Computed values

AuH4WNS4 (I-4)
functional: HSE06+D3(BJ)
lowest optical phonon at the zone centre (negative if imaginary): -178.5 cm⁻¹

Sn₃GeS₂Se₆ (P3m1, #156), +2.4% uniaxial strain along [1-100]
functional: optB88-vdW
lowest optical phonon at the zone centre (negative if imaginary): 15.49 cm⁻¹

La4AlGa3 (Cm), +2% biaxial strain in the (001) plane
functional: CHGNet 0.3.0 (machine-learned potential)
remark: doubtful: it relaxed to a cell whose proportions differ from the given one's by over 8%
lowest optical phonon at the zone centre (negative if imaginary): 41.39 cm⁻¹

CsPbGaCl6 (P312)
functional: PBEsol
lowest optical phonon at the zone centre (negative if imaginary): -29.00 cm⁻¹
mean electronic relative permittivity: 2.971
long-wavelength refractive index (mean over directions): 1.724
birefringence (extraordinary less ordinary index): -0.184

ZrAgCu (I4mm, #107)
functional: BEEF-vdW
lowest optical phonon at the zone centre (negative if imaginary): 139.4 cm⁻¹

Mg₂BeCd₃Te₆ (P3m1, #156)
functional: PBEsol
lowest optical phonon at the zone centre (negative if imaginary): 19.52 cm⁻¹

AgCu₄Sn (F4̄3m, #216)
functional: PBEsol
lowest optical phonon at the zone centre (negative if imaginary): 66.06 cm⁻¹

TiCr₂ (Fd3̄m, #227), +3% biaxial strain in the (001) plane
functional: HSEsol
lowest optical phonon at the zone centre (negative if imaginary): 230.6 cm⁻¹

L12 FePd₃, at 5 GPa
functional: MACE-MPA-0 (machine-learned potential)
lowest optical phonon at the zone centre (negative if imaginary): 140.2 cm⁻¹

high-temperature hexagonal BaAl₂O₄, +1.5% uniaxial strain along [1-100]
functional: PBEsol
lowest optical phonon at the zone centre (negative if imaginary): 19.39 cm⁻¹

Mo₂W₂Se₇S (Cm, #8), -1.5% uniaxial strain along [001]
functional: PET-MAD-S 1.6+D3(BJ) (machine-learned potential)
lowest optical phonon at the zone centre (negative if imaginary): 20.87 cm⁻¹

LaRh₂Zn₄ (I4/mmm, #139)
functional: HSE06
lowest optical phonon at the zone centre (negative if imaginary): 74.66 cm⁻¹

VIrGe (F4̄3m, #216)
functional: LDA
lowest optical phonon at the zone centre (negative if imaginary): 221.9 cm⁻¹

Y2Pt2Ag (Immm)
functional: PBEsol
lowest optical phonon at the zone centre (negative if imaginary): 65.00 cm⁻¹
electron-phonon coupling constant λ: 0.273
electrons' mean free path at 300 K: 8.200 nm

CuAg (P6/mmm, #191)
functional: PET-OMat-S (machine-learned potential)
lowest optical phonon at the zone centre (negative if imaginary): -58.73 cm⁻¹

PtSiS (Pca2₁, #29)
functional: r2SCAN
lowest optical phonon at the zone centre (negative if imaginary): 119.2 cm⁻¹
mean lattice thermal conductivity at 300 K: 34.16 W/(m K)
mean lattice thermal conductivity at 300 K with a single isotope of each element: 35.13 W/(m K)